With r²SCAN+rVV10, we obtain for RbKAgBi (space group Amm2) a shear modulus of 7.7 GPa, a Young's modulus of 20.3 GPa, a Poisson ratio of 0.31, a density of 4.99 g/cm³, a hydrostatic bulk modulus of 17.8 GPa and a universal anisotropy index of 2.3. With DFT (r2SCAN), we obtain for Cs3HSe2O8 (space group C2/m) an elastic constant (C46) of -2.8 GPa.